DFT results

Cu₄S₃O (I4̄2m, #121) was studied in PBEsol+DMFT, where its γ equals 5.904 mJ/(mol K²).
ordered NbMo₀.₅W₀.₅PtAl₅ (Fmm2, #42) (P = 5 GPa) was studied in PBEsol+DMFT, where its γ equals 7.840 mJ/(mol K²).